Computed values

formula, symmetry, functional, result
Ca1 La1 Mn1 O6 Ta1, #7, r2SCAN+U, shear modulus 66.3 GPa; Young's modulus 174 GPa
Ag1 La4 Pt3, #25, r²SCAN, shear modulus 18.3 GPa; Young's modulus 51.1 GPa; Poisson ratio 0.39; density 9.94 g/cm³; hydrostatic bulk modulus 78.2 GPa; universal anisotropy index 0.78
Zn2FeCr3O8, R-3m, r2SCAN+U, shear modulus 77.3 GPa; Young's modulus 205 GPa; Poisson ratio 0.32; density 5.35 g/cm³; hydrostatic bulk modulus 195 GPa; universal anisotropy index 0.26
Au2 In2 Ni1 Pd1 Zr2, #115, r²SCAN, shear modulus 27.4 GPa; Young's modulus 77.3 GPa; Poisson ratio 0.41; density 11.2 g/cm³; hydrostatic bulk modulus 145 GPa; universal anisotropy index 4.0
Sn4 Ti7, #6, r²SCAN, shear modulus 56 GPa; Young's modulus 141 GPa
Mg1 O6 Rh1 Sr2, #87, r²SCAN, shear modulus 53.2 GPa; Young's modulus 142 GPa; Poisson ratio 0.33; density 5.45 g/cm³; hydrostatic bulk modulus 139 GPa; universal anisotropy index 0.48
Co2TaGa, Fm-3m, r²SCAN, shear modulus 106 GPa; Young's modulus 275 GPa; Poisson ratio 0.29; density 11.8 g/cm³; hydrostatic bulk modulus 219 GPa; universal anisotropy index 0.67
Ba1 Ir2 Ni1, #160, r²SCAN, shear modulus 36.8 GPa; Young's modulus 98.5 GPa; Poisson ratio 0.34; density 10.7 g/cm³; hydrostatic bulk modulus 92.5 GPa; universal anisotropy index 8.2